First-principles data

Within DFT (r2SCAN), ZrCu3Zn2 [P63/mmc] is found to have a width of the hyperbolic frequency range of 0.00 eV and a ⟨ε2^inter⟩ (800–2500 nm) of 42.
Within r²SCAN+rVV10, monoclinic La5Se6 [No. 12] is found to have a width of the hyperbolic frequency range of 0.00 eV and a ⟨ε2^inter⟩ (800–2500 nm) of 6.2.
La2Al3Si4 [Cmce] was studied in DFT (r2SCAN), where its width of the hyperbolic frequency range equals 0.00 eV and its ⟨ε2^inter⟩ (800–2500 nm) equals 43.
Within DFT (r2SCAN), monoclinic AuCa4Pd [No. 15] is found to have a width of the hyperbolic frequency range of 0.00 eV and a ⟨ε2^inter⟩ (800–2500 nm) of 36.
Within DFT (r2SCAN), CaAu2Ga2 [I4/mmm] is found to have a width of the hyperbolic frequency range of 0.00 eV and a ⟨ε2^inter⟩ (800–2500 nm) of 30.
Within DFT (r2SCAN), tetragonal Ga8IrLa2 [No. 123] is found to have a width of the hyperbolic frequency range of 0.00 eV and a ⟨ε2^inter⟩ (800–2500 nm) of 43.
Within DFT (r2SCAN), Sr3Ag2Ga7 [R-3m] is found to have a width of the hyperbolic frequency range of 0.00 eV and a ⟨ε2^inter⟩ (800–2500 nm) of 45.
tetragonal Al2MgRh4Y [No. 123] was studied in DFT (r2SCAN), where its width of the hyperbolic frequency range equals 0.00 eV and its ⟨ε2^inter⟩ (800–2500 nm) equals 29.
trigonal Hf2InNi4Zn [No. 164] was studied in DFT (r2SCAN), where its width of the hyperbolic frequency range equals 0.00 eV and its ⟨ε2^inter⟩ (800–2500 nm) equals 27.
orthorhombic Mg7Rh2Sn2 [No. 71] was studied in DFT (r2SCAN), where its width of the hyperbolic frequency range equals 0.00 eV and its ⟨ε2^inter⟩ (800–2500 nm) equals 31.
Within DFT (r2SCAN), MgTiTa [P4/nmm] is found to have a width of the hyperbolic frequency range of 0.00 eV and a ⟨ε2^inter⟩ (800–2500 nm) of 48.
tetragonal Ga4Pt3RhSr2 [No. 115] was studied in DFT (r2SCAN), where its width of the hyperbolic frequency range equals 0.00 eV and its ⟨ε2^inter⟩ (800–2500 nm) equals 47.
Within DFT (r2SCAN), orthorhombic Ir5WZr6 [No. 71] is found to have a width of the hyperbolic frequency range of 0.00 eV and a ⟨ε2^inter⟩ (800–2500 nm) of 41.
Within DFT (r2SCAN), hexagonal CaGa3Pd2 [No. 191] is found to have a width of the hyperbolic frequency range of 0.00 eV and a ⟨ε2^inter⟩ (800–2500 nm) of 49.
orthorhombic Hg6InNa [No. 65] was studied in DFT (r2SCAN), where its width of the hyperbolic frequency range equals 0.00 eV and its ⟨ε2^inter⟩ (800–2500 nm) equals 37.
Within DFT (r2SCAN), orthorhombic CeIn2Pd3 [No. 62] is found to have a width of the hyperbolic frequency range of 0.00 eV and a ⟨ε2^inter⟩ (800–2500 nm) of 36.
ScPd8Ag2 [C2/m] was studied in DFT (r2SCAN), where its width of the hyperbolic frequency range equals 0.00 eV and its ⟨ε2^inter⟩ (800–2500 nm) equals 44.
tetragonal Ca2Cu4InSn3 [No. 115] was studied in DFT (r2SCAN), where its width of the hyperbolic frequency range equals 0.00 eV and its ⟨ε2^inter⟩ (800–2500 nm) equals 23.
orthorhombic Ho3Tl5 [No. 63] was studied in DFT (r2SCAN), where its width of the hyperbolic frequency range equals 0.00 eV and its ⟨ε2^inter⟩ (800–2500 nm) equals 46.
rhombohedral Al2Li3 [No. 166] was studied in DFT (r2SCAN), where its width of the hyperbolic frequency range equals 0.02 eV and its ⟨ε2^inter⟩ (800–2500 nm) equals 2.1.
Within DFT (r2SCAN), SrLaMgIn [P4mm] is found to have a width of the hyperbolic frequency range of 0.00 eV and a ⟨ε2^inter⟩ (800–2500 nm) of 37.
Mg2Pd3In [P-3m1] was studied in DFT (r2SCAN), where its width of the hyperbolic frequency range equals 0.00 eV and its ⟨ε2^inter⟩ (800–2500 nm) equals 10.
Within DFT (r2SCAN), tetragonal GeMgRu [No. 129] is found to have a width of the hyperbolic frequency range of 0.15 eV and a ⟨ε2^inter⟩ (800–2500 nm) of 16.
Within DFT (r2SCAN), tetragonal Au3Ba2BiSn4 [No. 115] is found to have a width of the hyperbolic frequency range of 0.00 eV and a ⟨ε2^inter⟩ (800–2500 nm) of 35.
Within DFT (r2SCAN), Ti2TaPd [P4/mmm] is found to have a width of the hyperbolic frequency range of 0.00 eV and a ⟨ε2^inter⟩ (800–2500 nm) of 45.
orthorhombic GaIr2Y6 [No. 71] was studied in DFT (r2SCAN), where its width of the hyperbolic frequency range equals 0.00 eV and its ⟨ε2^inter⟩ (800–2500 nm) equals 36.
tetragonal In12La3Zr [No. 123] was studied in DFT (r2SCAN), where its width of the hyperbolic frequency range equals 0.00 eV and its ⟨ε2^inter⟩ (800–2500 nm) equals 40.
Within DFT (r2SCAN), NiRh2Zn3 [P-3m1] is found to have a width of the hyperbolic frequency range of 0.00 eV and a ⟨ε2^inter⟩ (800–2500 nm) of 20.
Within DFT (r2SCAN), tetragonal GaMg2Rh2Sc5 [No. 127] is found to have a width of the hyperbolic frequency range of 0.00 eV and a ⟨ε2^inter⟩ (800–2500 nm) of 37.
Within DFT (r2SCAN), monoclinic Ca5Rh2Zn5 [No. 12] is found to have a width of the hyperbolic frequency range of 0.00 eV and a ⟨ε2^inter⟩ (800–2500 nm) of 34.
Within DFT (r2SCAN), orthorhombic AlLa2Pd2 [No. 71] is found to have a width of the hyperbolic frequency range of 0.00 eV and a ⟨ε2^inter⟩ (800–2500 nm) of 38.
Within DFT (r2SCAN), tetragonal AuHfPdTi [No. 99] is found to have a width of the hyperbolic frequency range of 0.00 eV and a ⟨ε2^inter⟩ (800–2500 nm) of 38.